Calculated properties

Q: What does DFT (r2SCAN) give for K3Na2TcO6 (space group C2/m)?
A: The quadrupole coupling size (Tc) is 2.58 MHz and the highest NQR line (Tc) is 0.430 MHz.

Task: estimate the r2SCAN+U result for Sr2NiIrO6 (space group Fm-3m, no. 225).
Answer: quadrupole coupling size (Ni) 0.569 MHz, highest NQR line (Ni) 0.285 MHz, field gradient Vzz (O) 10.0 ×10²¹ V/m², field gradient's asymmetry (O) 0.00, quadrupole coupling size (O) 6.19 MHz and highest NQR line (O) 1.86 MHz

Task: estimate the r2SCAN+U result for MnTi2NbO8 (space group Cmmm).
Answer: quadrupole coupling size (Ti) 20.5 MHz, highest NQR line (Ti) 4.04 MHz, field gradient Vzz (Nb) -8.00 ×10²¹ V/m², field gradient's asymmetry (Nb) 0.03, quadrupole coupling size (Nb) 61.9 MHz and highest NQR line (Nb) 10.3 MHz

Task: estimate the r2SCAN+U result for CaMn2O2(PO4)2 (space group Fddd, no. 70).
Answer: quadrupole coupling size (Mn) 158 MHz, highest NQR line (Mn) 47.3 MHz, field gradient Vzz (P) 1.74 ×10²¹ V/m² and field gradient's asymmetry (P) 0.12

Q: What does DFT (r2SCAN) give for La2TiPt4Ge3 (space group P-4m2, no. 115)?
A: The quadrupole coupling size (Ti) is 5.73 MHz and the highest NQR line (Ti) is 1.23 MHz.

Task: estimate the DFT (r2SCAN) result for LaInGaSn (space group Pmmm, no. 47).
Answer: quadrupole coupling size (In) 163 MHz, highest NQR line (In) 26.9 MHz, field gradient Vzz (Ga) 6.95 ×10²¹ V/m², field gradient's asymmetry (Ga) 0.46, quadrupole coupling size (Ga) 28.7 MHz and highest NQR line (Ga) 14.9 MHz

Q: What does r2SCAN+rVV10 give for KTmMnTe3 (space group Cmcm)?
A: The quadrupole coupling size (Mn) is 17.3 MHz and the highest NQR line (Mn) is 4.98 MHz.

Q: What does r2SCAN+U give for CaCuO2 (space group C2/m, no. 12)?
A: The quadrupole coupling size (Cu) is 48.3 MHz, the highest NQR line (Cu) is 24.5 MHz, the field gradient Vzz (O) is -4.24 ×10²¹ V/m², the field gradient's asymmetry (O) is 0.68, the quadrupole coupling size (O) is 2.62 MHz and the highest NQR line (O) is 0.732 MHz.

Task: estimate the DFT (r2SCAN) result for NbNi4As2 (space group P4_2/mnm, no. 136).
Answer: quadrupole coupling size (Ni) 13.7 MHz, highest NQR line (Ni) 7.37 MHz, field gradient Vzz (As) -1.79 ×10²¹ V/m², field gradient's asymmetry (As) 0.47, quadrupole coupling size (As) 13.5 MHz and highest NQR line (As) 6.98 MHz

Q: What does DFT (r2SCAN) give for LiSrBO3 (space group P2_1/c, no. 14)?
A: The quadrupole coupling size (Sr) is 41.5 MHz, the highest NQR line (Sr) is 6.91 MHz, the field gradient Vzz (B) is 2.67 ×10²¹ V/m², the field gradient's asymmetry (B) is 0.08, the quadrupole coupling size (B) is 2.62 MHz and the highest NQR line (B) is 1.31 MHz.

Task: estimate the DFT (r2SCAN) result for Pd8InBi2 (space group Immm, no. 71).
Answer: quadrupole coupling size (Bi) 207 MHz and highest NQR line (Bi) 33.7 MHz

Task: estimate the r2SCAN+rVV10 result for ThNBr (space group P4/nmm, no. 129).
Answer: quadrupole coupling size (N) 0.292 MHz, highest NQR line (N) 0.219 MHz, field gradient Vzz (Br) -2.40 ×10²¹ V/m², field gradient's asymmetry (Br) 0.00, quadrupole coupling size (Br) 17.9 MHz and highest NQR line (Br) 8.95 MHz